Calculated properties

## WRuZn [P4/nmm]
r2SCAN meta-GGA results
theoretical bandgap: 0.00 eV